Calculated properties

1. RbSO2Br (Pmmn): r2SCAN + SOC bandgap (r2SCAN, SOC included) 1.97 eV
2. AgAsS (Pnma): r2SCAN + SOC bandgap (r2SCAN, SOC included) 0.11 eV
3. Ba₅Ga₄Te₄S₇ (Imm2): r2SCAN + SOC bandgap (r2SCAN, SOC included) 1.41 eV
4. ordered Rb₀.₅K₀.₅GaCl₄ (R3̄): r2SCAN + SOC bandgap (r2SCAN, SOC included) 5.28 eV
5. Sb2O5 (Cmcm): r2SCAN + SOC bandgap (r2SCAN, SOC included) 1.14 eV; vs observed: Sb2O5 (phase not stated): band gap 3.0 eV (anodic passive film on the metal)
6. CaGe2S4 (Pnma): r2SCAN + SOC bandgap (r2SCAN, SOC included) 1.66 eV
7. selenium oxydifluoride (P2₁): r2SCAN + SOC bandgap (r2SCAN, SOC included) 4.76 eV
8. RbBaSiO₃(OH) (P2₁): r2SCAN + SOC bandgap (r2SCAN, SOC included) 4.54 eV